In4AuSb5 (Cm) was studied in DFT-LDA, where its cell volume (Z = 2) equals 656.4 Å³. Within r2SCAN+rVV10, HgCd2Cl6 (C2/m) is found to have a cell volume of 448.2 Å³ and a number of formula units Z of 2. Within r2SCAN meta-GGA, BaPd6In4 (P-6m2) is found to have a cell volume of 221.1 Å³, a number of atoms in the cell of 11 and a volume per atom of 20.10 Å³. Within r2SCAN meta-GGA, rhombohedral Pu<sub>3</sub>PO<sub>3</sub> (R-3) is found to have a cell volume (hexagonal axes, 42 atoms) of 802.2 Å³ and a volume per atom of 19.10 Å³.